At the SevenNet-0 (machine-learned potential) level, Cd2SbBr (P3m1) shows a unit-cell volume of 144.8 Å³ and a number of atoms in the cell of 4.